Formula; Space group; Theory; Result
PdNiGeSi; P4mm; GGA-PBEsol; "volume of the conventional unit cell 53.66 Å³; number of formula units Z 1; volume per atom 13.41 Å³"
CuVMo3S8; Pnnm; r²SCAN; volume of the conventional unit cell (52 atoms) 930.8 Å³
Mg3CdS4; Pm-3m; GGA-PBE; "volume of the conventional unit cell 150.1 Å³; number of formula units Z 1"
InBiSe; P2_1/m; rVV10; volume of the conventional unit cell (Z = 2) 202.6 Å³
Pt2Pd2CoNi3; C2/m; GGA-PBEsol; "volume of the conventional unit cell (Z = 2) 204.1 Å³; volume per atom 12.76 Å³"
WIrRh3Ni3; P-4m2; r²SCAN; "volume of the conventional unit cell (8 atoms) 103.6 Å³; volume per atom 12.95 Å³"
SrRu2Te5; Pca2_1; r²SCAN; "volume of the conventional unit cell 865.0 Å³; number of atoms in the cell 32; volume per atom 27.03 Å³"
NaAgAl2Se4; I-4; r2SCAN+rVV10; "volume of the conventional unit cell 401.3 Å³; number of formula units Z 2; volume per atom 25.08 Å³"